HfZr3Co4Pt4In4 in P-43m by DFT-LDA (remark: another spin order may be lower) → net magnetic moment 3.32 μB per formula unit
KPtTl in Pnma by r²SCAN → magnetic moment 0.00 μB per formula unit
Ru2Co2Ni3 in Cmmm by HSE (remark: another spin order may be lower) → net moment 10.23 μB/formula unit
Ni2InSbO6 in R3 by r²SCAN → net moment 0.00 μB per formula unit
magnesium tantalate in P-31m by HSE → net moment 0.00 μB per formula unit
Y4IrCu3 in Im-3m by r²SCAN → net moment per formula unit 0.00 μB
KBaBP2O8 in Cc by r²SCAN → magnetic moment per formula unit 0.00 μB
Pd6NiAg in P4/mmm by GGA-PBEsol (remark: doubtful) → magnetic moment 1.28 μB per formula unit